Calculated properties

| Crystal | Symmetry | Theory | Remark | Result |
|---|---|---|---|---|
| ZrTeClI | R3m | HSE06+D3(BJ) | - | unit-cell volume (hexagonal axes) 340.4 Å³; number of atoms in the cell 12; volume per atom 28.37 Å³ |
| Cs2CdGe3Se8 | P2_12_12_1 | r2SCAN | - | unit-cell volume 1848 Å³; number of formula units Z 4 |
| Hf2TiC2 | C2/m | PET-OMat-S (machine-learned potential) | - | unit-cell volume (20 atoms) 281.9 Å³ |
| Cs2LaInF6 | Fm-3m | PBE | - | unit-cell volume (Z = 4) 1002 Å³; volume per atom 25.04 Å³ |
| LiSr4Ta2NbO12 | I4/mmm | mBEEF | - | unit-cell volume 523.1 Å³; number of atoms in the cell 40 |
| Li2VNbO6 | P4/m | PBEsol | - | unit-cell volume 103.3 Å³; number of atoms in the cell 10; volume per atom 10.33 Å³ |
| rock-salt SnTe | - | PBEsol | - | unit-cell volume 248.3 Å³; number of atoms in the cell 8; volume per atom 31.03 Å³ |
| Cr3Si-type Nb3Sb | - | MACE-MPA-0 (machine-learned potential) | - | unit-cell volume 150.6 Å³; number of formula units Z 2 |
| rock-salt CrN | Fm-3m | AM05 | not the ground state; doubtful | unit-cell volume (8 atoms) 65.76 Å³ |
| PtFe | R-3m | PET-OMat-S (machine-learned potential) | - | unit-cell volume (hexagonal axes, 6 atoms) 84.38 Å³ |
| Pt2SnPb | P-6m2 | r2SCAN+SOC | - | unit-cell volume 84.51 Å³; number of formula units Z 1 |
| LaAgZn2 | Fm-3m | r2SCAN | - | unit-cell volume 330.8 Å³; number of formula units Z 4 |
| CuIn7Ga8Sb16 | I-42m | r2SCAN+rVV10 | - | unit-cell volume (64 atoms) 1967 Å³ |
| Zn5HgO6 | C2/m | HSE06 | - | unit-cell volume (24 atoms) 253.4 Å³ |
| NbV3As4Te4 | C2 | PET-OMat-S (machine-learned potential) | - | unit-cell volume (24 atoms) 471.4 Å³ |
| Mg6PdPt2 | P-3m1 | r2SCAN | - | unit-cell volume 154.2 Å³; number of atoms in the cell 9 |